actinium dihydride (AcH2) [Fm-3m, #225] by linear response in r2SCAN -> electron-phonon coupling λ 0.26